When n-type conduction in CdIn2SnAs4 (I-42m) is calculated with r2SCAN+SOC (remark: The undoped crystal's own electrons and holes change the coefficient by 10 μV/K or more up to 10¹⁸ per cm³ at 600 K and up to 10¹⁸ at 900 K, and the second set's often at heavier doping and lower temperature too. Those values hang on the gap, and on giving electrons and holes the same relaxation time. r2SCAN usually makes a gap too narrow. HSE06 gives these bands a gap of 0.30 eV), the maximum power factor per unit relaxation time (PF/τ) at 300 K is 0.43 ×10¹⁰ W/(m K² s), the maximum power factor per unit relaxation time (PF/τ) at 600 K is 1.5 ×10¹⁰ W/(m K² s) and the maximum power factor per unit relaxation time (PF/τ) at 900 K is 3.1 ×10¹⁰ W/(m K² s).

We ran r2SCAN+SOC on n-type conduction in alpha-zinc phosphate and found that its maximum power factor per unit relaxation time (PF/τ) at 300 K is 2.8 ×10¹⁰ W/(m K² s), its maximum power factor per unit relaxation time (PF/τ) at 600 K is 7.9 ×10¹⁰ W/(m K² s) and its maximum power factor per unit relaxation time (PF/τ) at 900 K is 14 ×10¹⁰ W/(m K² s).

We ran HSE06+SOC on n-type conduction in CaAu2F8 (I422) and found that its maximum power factor per unit relaxation time (PF/τ) at 300 K is 16 ×10¹⁰ W/(m K² s), its maximum power factor per unit relaxation time (PF/τ) at 600 K is 27 ×10¹⁰ W/(m K² s) and its maximum power factor per unit relaxation time (PF/τ) at 900 K is 28 ×10¹⁰ W/(m K² s).

When n-type conduction in ordered Hg0.5Cd0.5Te (P3m1) is calculated with r2SCAN+SOC (remark: The undoped crystal's own electrons and holes change the coefficient by 10 μV/K or more up to 10¹⁸ per cm³ at 600 K and up to 10¹⁹ at 900 K, and the second set's often at heavier doping and lower temperature too. Those values hang on the gap, and on giving electrons and holes the same relaxation time. r2SCAN usually makes a gap too narrow. HSE06 gives these bands a gap of 0.34 eV), the maximum power factor per unit relaxation time (PF/τ) at 300 K is 0.49 ×10¹⁰ W/(m K² s), the maximum power factor per unit relaxation time (PF/τ) at 600 K is 1.8 ×10¹⁰ W/(m K² s) and the maximum power factor per unit relaxation time (PF/τ) at 900 K is 3.8 ×10¹⁰ W/(m K² s).

We ran HSE06+SOC on n-type conduction in bismuth tungstate (P4_2/mnm) and found that its maximum power factor per unit relaxation time (PF/τ) at 300 K is 6.6 ×10¹⁰ W/(m K² s), its maximum power factor per unit relaxation time (PF/τ) at 600 K is 17 ×10¹⁰ W/(m K² s) and its maximum power factor per unit relaxation time (PF/τ) at 900 K is 31 ×10¹⁰ W/(m K² s).

We ran r2SCAN+SOC on valence-band holes in BaAl4O7 (Pnma) (remark: The holes are so heavy that they may hop rather than move in bands, which the calculation assumes) and found that its maximum power factor per unit relaxation time (PF/τ) at 300 K is 7.9 ×10¹⁰ W/(m K² s), its maximum power factor per unit relaxation time (PF/τ) at 600 K is 12 ×10¹⁰ W/(m K² s) and its maximum power factor per unit relaxation time (PF/τ) at 900 K is 12 ×10¹⁰ W/(m K² s).

When n-type conduction in Ba2Ga2SiO7 (P2_1) is calculated with r2SCAN+SOC, the maximum power factor per unit relaxation time (PF/τ) at 300 K is 2.7 ×10¹⁰ W/(m K² s), the maximum power factor per unit relaxation time (PF/τ) at 600 K is 7.4 ×10¹⁰ W/(m K² s) and the maximum power factor per unit relaxation time (PF/τ) at 900 K is 13 ×10¹⁰ W/(m K² s).

When electrons in SrMg2BiSb (P3m1) is calculated with r2SCAN+SOC (remark: The undoped crystal's own electrons and holes change the coefficient by 10 μV/K or more up to 10¹⁸ per cm³ at 900 K, and the second set's often at heavier doping and lower temperature too. Those values hang on the gap, and on giving electrons and holes the same relaxation time. r2SCAN usually makes a gap too narrow. HSE06 gives these bands a gap of 0.86 eV), the maximum power factor per unit relaxation time (PF/τ) at 300 K is 17 ×10¹⁰ W/(m K² s), the maximum power factor per unit relaxation time (PF/τ) at 600 K is 45 ×10¹⁰ W/(m K² s) and the maximum power factor per unit relaxation time (PF/τ) at 900 K is 73 ×10¹⁰ W/(m K² s).

When valence-band holes in lithium closo-decaborate (P6_422) is calculated with r2SCAN+SOC (remark: The holes are so heavy that they may hop rather than move in bands, which the calculation assumes), the maximum power factor per unit relaxation time (PF/τ) at 600 K is 4.7 ×10¹⁰ W/(m K² s) and the maximum power factor per unit relaxation time (PF/τ) at 900 K is 5.3 ×10¹⁰ W/(m K² s).

We ran HSE06+SOC on valence-band holes in TeSe2 (C2) and found that its maximum power factor per unit relaxation time (PF/τ) at 300 K is 30 ×10¹⁰ W/(m K² s), its maximum power factor per unit relaxation time (PF/τ) at 600 K is 73 ×10¹⁰ W/(m K² s) and its maximum power factor per unit relaxation time (PF/τ) at 900 K is 110 ×10¹⁰ W/(m K² s).

When electrons in HgCd2O3 (Imm2) is calculated with HSE06+SOC, the (PF/τ)_max (600 K, abs(S) ≥ 100 μV/K) is 2.7 ×10¹⁰ W/(m K² s) and the (PF/τ)_max (900 K, abs(S) ≥ 100 μV/K) is 5.7 ×10¹⁰ W/(m K² s).

When n-type conduction in In4S3 (Pnnm) is calculated with r2SCAN+SOC (remark: The undoped crystal's own electrons and holes change the coefficient by 10 μV/K or more up to 10¹⁸ per cm³ at 900 K, and the second set's often at heavier doping and lower temperature too. Those values hang on the gap, and on giving electrons and holes the same relaxation time. r2SCAN usually makes a gap too narrow. HSE06 gives these bands a gap of 1.03 eV), the (PF/τ)_max (300 K, abs(S) ≥ 100 μV/K) is 2.4 ×10¹⁰ W/(m K² s) and the (PF/τ)_max (600 K, abs(S) ≥ 100 μV/K) is 17 ×10¹⁰ W/(m K² s).